| crystal | symmetry | method | volume [Å³/atom] |
|---|---|---|---|
| LaPt2Si | Cmcm | r2SCAN meta-GGA | 20 |